DFT results

r2SCAN+rVV10 gives spinel CdIn2Se4 a 11 component of the elastic stiffness tensor in Voigt notation of 74.3 GPa, a 12 component of the elastic stiffness tensor in Voigt notation of 58.0 GPa and a 44 component of the elastic stiffness tensor in Voigt notation of 32.1 GPa.